Computed values

formula; symmetry; case; method; remark; result
cubic ZrB12(110) grown on rhombohedral Ga7Te10(01-12); -; -; r2SCAN+rVV10; this method failed a lab check: work of separation; ideal work of separation (W_sep) 1.44 J/m2
beryllium telluride; R-3m, No. 166; -; r2SCAN+rVV10; -; "m_h* (ab plane) 0.36 mₑ; c-axis hole effective mass 4.4 mₑ"
PtSrCl6; C2/c, No. 15; -; r2SCAN+rVV10; -; "principal EFG component V_zz at the Sr site 3.21 ×10²¹ V/m²; η_Q(Sr) 0.33; magnitude of the Sr quadrupole coupling constant 23.7 MHz; frequency of the uppermost Sr NQR line 3.91 MHz"
GaAgMgTe3; Cm, No. 8; -; HSE03; -; atomic volume 32.1 Å3/atom
Cd3Hg2S4Te; Imm2; +3% biaxial strain in the (100) plane; Stillinger-Weber (force field); -; "strain energy 15.26 meV/atom; avg. in-plane stress (+ = tension) 2.987 GPa"
(1 1 0)-oriented NiTaHf2 surface; P4/mmm, No. 123; 8.8 Å film; DFT (LDA); -; D(E) averaged from about 0.2 eV below to about 0.2 eV above E_F 1.246 states/eV per atom
AlHf4Ge; I422, No. 97; -; DFT-r2SCAN; metallic, and in good metals electrons carry most of the heat; "Pugh's ratio B/G 1.52; longitudinal acoustic velocity 4.62 km/s; shear-wave speed c_s 2.73 km/s; average acoustic velocity 3.03 km/s; Debye temperature (Θ_D) 334 K; minimum lattice thermal conductivity 0.77 W m-1 K-1"
SrAl4Sb2O12; I4/m; -; DFT-r2SCAN; -; bulk modulus B_0 159 GPa